DFT results

We ran r²SCAN on CuCoBr4 (P2/m) and found that its total magnetization is 0.00 μB per formula unit.